formula & space group & functional & result \\
\hline
Li₂MgPd₂ZnGa₂ & P4̄m2 & r2SCAN & volume of the conventional unit cell 115.5 Å³; number of formula units Z 1; volume per atom 14.44 Å³ \\
Sc₅Ge₃ & P6₃/mcm & PBE0 & volume of the conventional unit cell (Z = 2) 320.3 Å³ \\
In4TeN3 & Pm-3m & MS-B86bl & volume of the conventional unit cell 143.3 Å³; number of formula units Z 1 \\
Nb₂FeC & P6₃/mmc & PBE & volume of the conventional unit cell (8 atoms) 108.7 Å³ \\